Computed values

Compound; Space group; Theory; Result
CdMg2Pb2Pd5; I4/m, No. 87; r2SCAN; "volume of the unit cell 702.8 Å³; number of atoms in the cell 40"
HfTiO4; P-4m2; MACE-MPA-0+D3(BJ) (machine-learned potential); unit cell volume (6 atoms) 62.61 Å³
Ti3Mn; Immm; LDA; cell volume (8 atoms) 113.5 Å³
CrGaMnMo; F-43m, No. 216; r2SCAN; conventional cell volume (16 atoms) 231.0 Å³
Hf2Se3Te; Cm, No. 8; rev-vdW-DF2; volume of the unit cell (12 atoms) 319.5 Å³
I6KRb2Y; R-3, No. 148; TPSSh; "volume of the unit cell (hexagonal axes) 1548 Å³; number of atoms in the cell 30; volume per atom 51.59 Å³"
Al3B2GaN6; P3m1, No. 156; PET-MAD-S 1.6 (machine-learned potential); volume of the unit cell (12 atoms) 109.3 Å³
NdTb; P-6m2; r2SCAN; "conventional cell volume (2 atoms) 69.28 Å³; volume per atom 34.64 Å³"
C2N4Ta3Ti3; P3m1, No. 156; optPBE-vdW; volume of the conventional unit cell (12 atoms) 126.1 Å³
GeO8SiSn2; Cmm2, No. 35; PBEsol; "volume of the conventional unit cell 247.6 Å³; number of formula units Z 2"
KO8Rb2Ta; I-42m, No. 121; r2SCAN; unit cell volume (24 atoms) 386.1 Å³
CFO3RbZn; P-6m2, No. 187; SevenNet-l3i5 (machine-learned potential); "unit cell volume 97.98 Å³; number of formula units Z 1"
Al2Mn; P4/mmm, No. 123; PET-OMat-S (machine-learned potential); "cell volume 48.04 Å³; number of formula units Z 1; volume per atom 16.01 Å³"
HfS4Sc2; Cmmm, No. 65; vdW-DF2; "conventional cell volume 298.5 Å³; number of atoms in the cell 14"
AlAs3B2; P3m1, No. 156; r2SCAN; "cell volume (6 atoms) 99.77 Å³; volume per atom 16.63 Å³"
N2NbTi; P-6m2, No. 187; PBEsol; unit cell volume (Z = 1) 40.37 Å³